Simulation summary

crystal & space group & case & method & remark & result \\
\hline
polar orthorhombic hafnium oxide & Pca2$_1$, no. 29 & silicon–vacancy defect pair (Si$_{Hf}$–V$_{Hf}$) & HSE06 & the host may rearrange around Si_Hf–v_Hf(0) & metastable E(-/0) - E$_{VBM}$ 1.79 eV; metastable E$_{CBM}$ - E(-/0) 4.30 eV \\
corundum (alumina) & - & gallium at the aluminum position & HSE06 & - & metastable E(-/0) - E$_{VBM}$ 7.80 eV; metastable E$_{CBM}$ - E(-/0) 0.31 eV \\
wurtzite gallium nitride & P6$_3$mc, no. 186 & arsenic–beryllium defect pair (As$_{N}$–Be$_{Ga}$) & HSE06 & As_N–Be_Ga(+4) can rearrange into a lower defect; As_N–Be_Ga(+4) has rearranged away from the named sites; As_N–Be_Ga(+4) may not be converged; As_N–Be_Ga can rearrange into a lower defect & metastable E(3+/4+) - E$_{VBM}$ 0.36 eV; metastable E$_{CBM}$ - E(3+/4+) 2.84 eV \\
HZO (HfZrO$_4$) & Pc, no. 7 & lanthanum–strontium defect pair (La$_{Hf}$–Sr$_{Hf}$), an ordered alloy & HSE06 & - & metastable E(3-/2-) - E$_{VBM}$ 1.21 eV; metastable E$_{CBM}$ - E(3-/2-) 4.37 eV \\